Simulation summary

Compound & Symmetry & Theory & Result \\
\hline
bismuth zinc vanadium oxide BiZn2VO6 & No. 2 & DFT (r2SCAN) & unit cell volume 259.8 Å³; number of atoms in the cell 20 \\
C12H14N4O6Zn & No. 2 & HSE06+D3(BJ) & unit cell volume 357.1 Å³; number of formula units Z 1 \\
lead tin oxide PbSnO3 & No. 38 & MACE-MPA-0 (machine-learned potential) & cell volume (Z = 2) 143.4 Å³; volume per atom 14.34 Å³ \\
Ti2CuAl5 & P4/mmm & DFT (r2SCAN) & unit-cell volume 119.6 Å³; number of atoms in the cell 8 \\
YNbN2 & P63/mmc & DFT (r2SCAN) & volume of the unit cell 97.36 Å³; number of formula units Z 2 \\
copper tantalum oxide Cu3Ta7O19 & No. 176 & DFT (r2SCAN) & cell volume 679.2 Å³; number of atoms in the cell 58 \\
cesium iridium fluoride Cs2IrF5 & No. 123 & DFT (r2SCAN) & unit cell volume (8 atoms) 176.6 Å³ \\
Sc2Se5O13 & P-1 & DFT (r2SCAN) & volume of the unit cell (Z = 2) 554.0 Å³ \\
N2S3Cl2 & P21 & r2SCAN+D4 & volume of the conventional unit cell 302.7 Å³; number of formula units Z 2 \\
zirconium vanadium nitride Zr31VN32 & No. 221 & DFT (r2SCAN) & unit-cell volume (Z = 1) 767.4 Å³; volume per atom 11.99 Å³ \\
Sr2BiI & R-3m & DFT (r2SCAN) & unit cell volume (hexagonal axes) 496.4 Å³; number of atoms in the cell 12 \\
tantalum niobium carbide TaNbC & No. 156 & MACE-MPA-0 (machine-learned potential) & unit cell volume 41.70 Å³; number of formula units Z 1 \\
hafnium gallium nitride Hf4GaN2 & No. 63 & DFT (r2SCAN) & volume of the unit cell 418.3 Å³; number of atoms in the cell 28 \\
MnWO4(SeO3) & P-1 & r2SCAN+U+rVV10 & unit cell volume 235.2 Å³; number of formula units Z 2 \\
LiAgIn2Te4 & I-4 & DFT-LDA & cell volume V 500.9 Å³; number of atoms in the cell 16 \\
WMoN2 & R-3m & DFT (r2SCAN) & conventional cell volume (hexagonal axes, 12 atoms) 122.0 Å³ \\